First-principles data

GGA-PBEsol predicts that Bi2HgAgSr2 (#156) (superlattice with a 2 + 2 repeat) has a mean atomic volume of 30.4 Å^3/atom.
HSE predicts that PdB3 (#187) has a mean atomic volume of 8.6 Å^3/atom.
r²SCAN gives K2PaTeO6 (P4mm) a R(450 nm) of 17 %, a R(550 nm) of 16 %, a R(633 nm) of 13 % and a R(650 nm) of 12 %.
r2SCAN+D3(BJ) predicts that VBiSe4 (#12) (constrained to the BiTaSe4 lattice) has a total magnetic moment per atom of 0.10 μB per atom.